First-principles data

Sc3Au2Al4 (space group #12) by DFT-r2SCAN → bulk modulus K 93 GPa
LaZn2Al3 (space group P6/mmm) by DFT-r2SCAN → electronic density of states at the Fermi level N(E_F) 0.49 per eV per atom